| formula | symmetry | method | result |
|---|---|---|---|
| ScCo | Cmcm, orthorhombic | MACE-MPA-0 (machine-learned potential) | cell volume (8 atoms) 134.4 Å³ |
| Sn2Ge3SeTe4 | Imm2, orthorhombic | PET-OMat-S (machine-learned potential) | cell volume (20 atoms) 589.0 Å³ |
| ordered In0.5Al0.5P | P3m1, trigonal | PBE+D3 | cell volume 184.9 Å³; number of atoms in the cell 8; volume per atom 23.11 Å³ |
| LiPN2 | I-42d | HSEsol | cell volume 145.8 Å³; number of formula units Z 4 |
| HgSe (mercury selenide) | Pnma, orthorhombic | r2SCAN+D4 | cell volume 221.8 Å³; number of formula units Z 4 |
| Cd2ZnS2Se | I4mm | OFR2 | cell volume 235.7 Å³; number of atoms in the cell 12; volume per atom 19.64 Å³ |
| YHgO6I | P312, trigonal | MACE-MPA-0 (machine-learned potential) | cell volume (9 atoms) 127.5 Å³ |
| Pd5PbSb | P4/mmm, tetragonal | MACE-MPA-0 (machine-learned potential) | cell volume 128.8 Å³; number of formula units Z 1 |
| Ga3AlN3As | P3m1, trigonal | DFT-LDA | cell volume 107.0 Å³; number of atoms in the cell 8; volume per atom 13.38 Å³ |
| Be3Hg3SeTe5 | P3m1, trigonal | MS-B86bl | cell volume 334.7 Å³; number of atoms in the cell 12 |
| YAlN2 | Pna21 | HSE06 hybrid DFT | cell volume 218.2 Å³; number of formula units Z 4; volume per atom 13.64 Å³ |
| AlP3O9 | Cc | PBE+D3 | cell volume (52 atoms) 610.2 Å³; volume per atom 11.73 Å³ |
| Nb3Au2 | I4/mmm, tetragonal | r2SCAN meta-GGA | cell volume (Z = 2) 176.9 Å³ |
| CaIn4BiSb | Cm | DFT-LDA | cell volume 362.4 Å³; number of atoms in the cell 14; volume per atom 25.89 Å³ |
| As2SeS2 | Pnma, orthorhombic | r2SCAN+rVV10 | cell volume (Z = 4) 539.2 Å³ |
| TaSe2S | P2_1/m, monoclinic | r2SCAN+rVV10 | cell volume 162.2 Å³; number of atoms in the cell 8 |
| Sb4As2S3 | P-3m1 | HSE06+D3 | cell volume (9 atoms) 206.7 Å³ |
| InGaTe3 | Cmc2_1, orthorhombic | SevenNet-l3i5+D3(BJ) (machine-learned potential) | cell volume (20 atoms) 627.3 Å³; volume per atom 31.37 Å³ |
| GeIBr2 | C2/m, monoclinic | PET-OMat-S+D3(BJ) (machine-learned potential) | cell volume (16 atoms) 607.2 Å³ |
| Ni3Sb | Pm-3m, cubic | HSE06 hybrid DFT | cell volume 49.88 Å³; number of formula units Z 1; volume per atom 12.47 Å³ |
| CuGe2P3 | Cc, monoclinic | DFT (PBEsol) | cell volume 459.0 Å³; number of atoms in the cell 24; volume per atom 19.13 Å³ |
| Cs3Bi2Br9 (cesium bismuth bromide) | P-3m1, trigonal | r2SCAN+D3 | cell volume (Z = 1) 537.3 Å³; volume per atom 38.38 Å³ |
| TiVO4 | Pmn2_1, orthorhombic | SevenNet-0 (machine-learned potential) | cell volume 126.6 Å³; number of atoms in the cell 12; volume per atom 10.55 Å³ |
| BaAuSn3 | I4mm, tetragonal | AM05 | cell volume 277.8 Å³; number of atoms in the cell 10 |
| BiSeI (bismuth selenoiodide) | P6_3mc, hexagonal | HSE06+D3 | cell volume (6 atoms) 194.7 Å³ |
| MgBeSi2P4 | Pc, monoclinic | HSE06 hybrid DFT | cell volume (16 atoms) 299.0 Å³ |
| PtPd2Cd | Cmmm, orthorhombic | r2SCAN meta-GGA | cell volume (8 atoms) 127.4 Å³ |
| hcp Ag | P63/mmc | BLYP | cell volume (2 atoms) 38.48 Å³; volume per atom 19.24 Å³ |
| CsH2SbO4 | P2_1, monoclinic | DFT (PBE) | cell volume (16 atoms) 297.1 Å³ |
| AgBGeO4 | I-4, tetragonal | DFT (PBEsol) | cell volume (14 atoms) 161.5 Å³ |
| Ca2Bi2S7 | Imma | MACE-MPA-0 (machine-learned potential) | cell volume (44 atoms) 1112 Å³ |
| RuCo2Si6 | P-3m1, trigonal | r2SCAN meta-GGA | cell volume (9 atoms) 119.3 Å³ |